Computed values

r²SCAN+rVV10 gives ThNi2(10-11) on an α-W(110) substrate, lattice match 2 an ideal work of separation of 4.38 J/m², a smallest cross-interface atomic separation of 2.47 angstrom and a contact potential of -1.60 eV.

r2SCAN meta-GGA gives Mg4Co7As6 (Im-3m, cubic) a d_NN(Co–As) of 2.40 angstrom and a d_NN(Mg–Co) of 2.73 angstrom.